Compound	Space group	Functional	Result
monoclinic MgGa<sub>2</sub>S<sub>4</sub> (magnesium gallium sulfide)	C2/c	B3LYP	cell volume V (84 atoms) 1865 Å³
tetragonal O<sub>2</sub>Si	I4<sub>1</sub>/amd	SOGGA11	cell volume V (Z = 4) 103.2 Å³
monoclinic MgHg<sub>3</sub>Zn<sub>4</sub>S<sub>8</sub> (magnesium mercury zinc sulfide)	Pm	PBEsol	cell volume V (16 atoms) 349.6 Å³
cubic intermetallic FeNi<sub>7</sub>	Fm-3m	r2SCAN	cell volume V 341.8 Å³; number of atoms in the cell 32; volume per atom 10.68 Å³
RaNpO3	Imma	PBE	cell volume V 352.4 Å³; number of formula units Z 4; volume per atom 17.62 Å³
monoclinic BRbS<sub>4</sub>	C2/c	r2SCAN+rVV10	cell volume V 592.6 Å³; number of atoms in the cell 24
wurtzite BeSe	-	r2SCAN	cell volume V (4 atoms) 69.09 Å³; volume per atom 17.27 Å³
trigonal Ce₂UP₃	P3̄m1, No. 164	r2SCAN+rVV10	cell volume V (Z = 1) 147.3 Å³
rhombohedral CsNaF<sub>2</sub> (cesium sodium fluoride)	R-3m	PBEsol	cell volume V (hexagonal axes) 226.1 Å³; number of formula units Z 3
3R-CuInO<sub>2</sub>	-	MACE-MPA-0 (machine-learned potential)	cell volume V (hexagonal axes, 12 atoms) 172.8 Å³
GaAlTe2	P21	r2SCANh	cell volume V 1570 Å³; number of formula units Z 12; volume per atom 32.71 Å³
beta-Li<sub>3</sub>Sb	-	LDA	cell volume V 262.5 Å³; number of formula units Z 4; volume per atom 16.41 Å³